{"compound": "TbAg3Te3", "space_group": "R-3", "method": "r2SCAN+rVV10", "remark": "4f moments left out", "total magnetic moment [μB per formula unit]": 0.00}
{"compound": "zincblende magnesium telluride", "method": "r2SCAN", "total magnetic moment [μB per formula unit]": 0.00}
{"compound": "Pd9Au2Hg2InSb2", "space_group": "Amm2", "method": "r2SCAN", "total magnetic moment [μB per formula unit]": 0.00}
{"compound": "Sc2IrO6", "space_group": "P42/mnm", "method": "r2SCAN", "total magnetic moment [μB per formula unit]": 0.00}